* Cu2 O5 Y2 [Pnma, #62]: DFT (r2SCAN) 1D u_rms(Y) at 298 K 0.069 angstrom, 1D u_rms(Cu) at 298 K 0.085 angstrom, 1D u_rms(O) at 298 K 0.080 angstrom
* MgFeP2O7 [P-1]: r²SCAN+U 1D u_rms(Mg) at 298 K 0.088 angstrom, 1D u_rms(Fe) at 298 K 0.088 angstrom, 1D u_rms(P) at 298 K 0.072 angstrom, 1D u_rms(O) at 298 K 0.093 angstrom
* GaZrSbO6 [P42nm]: DFT (r2SCAN) 1D u_rms(Ga) at 298 K 0.063 angstrom, 1D u_rms(Zr) at 298 K 0.064 angstrom, 1D u_rms(Sb) at 298 K 0.053 angstrom, 1D u_rms(O) at 298 K 0.073 angstrom
* CsLuW2O8 [P2/c]: DFT (r2SCAN) 1D u_rms(Cs) at 298 K 0.136 angstrom, 1D u_rms(Lu) at 298 K 0.076 angstrom, 1D u_rms(W) at 298 K 0.075 angstrom, 1D u_rms(O) at 298 K 0.098 angstrom
* pyrochlore Cd₂Ta₂O₇: DFT (r2SCAN) 1D u_rms(Cd) at 298 K 0.110 angstrom, 1D u_rms(Ta) at 298 K 0.068 angstrom, 1D u_rms(O) at 298 K 0.093 angstrom
* Ag2 Ba1 Ge2 [I4/mmm, #139]: DFT (r2SCAN) 1D u_rms(Ba) at 298 K 0.094 angstrom, 1D u_rms(Ag) at 298 K 0.123 angstrom, 1D u_rms(Ge) at 298 K 0.102 angstrom
* Rb2WS4 [Pnma]: r²SCAN+rVV10 1D u_rms(Rb) at 298 K 0.164 angstrom, 1D u_rms(W) at 298 K 0.121 angstrom, 1D u_rms(S) at 298 K 0.166 angstrom
* Cr1 P4 [C2/c, #15]: DFT (r2SCAN) 1D u_rms(Cr) at 298 K 0.063 angstrom, 1D u_rms(P) at 298 K 0.066 angstrom